Calculated properties

HSE06 predicts that Zn2SbI (space group #33) has a calculated energy band gap of 2.03 eV.